Computed values

R-3m Sb(0001) on P63/m Si3N4(10-10)
functional: r2SCAN+rVV10 with HSE06 band edges
remark: this method failed a lab check: a barrier's change between two metals on one substrate
Ec − EF at the interface: 3.64 eV
EF − Ev at the interface: 2.15 eV